Computed values

crystal  space group  system  functional  remark  result
monoclinic Rh$_{5}$RbS$_{8}$  #12  -  DFT (r2SCAN)  -  D$_{calc}$ 5.38 g/cm3; energy relative to competing phases 0 meV/atom; cohesive energy (E$_{coh}$) 4.39 eV per atom
orthorhombic Sn$_{2}$Al$_{2}$Ca$_{2}$O$_{9}$  #60  point defect Li$_{\mathrm{Ca}}$, in the growth that favours it most  r²SCAN with HSE06 band edges  further charges may be stable  defect formation energy with E$_{F}$ halfway between the VBM and CBM 1.38 eV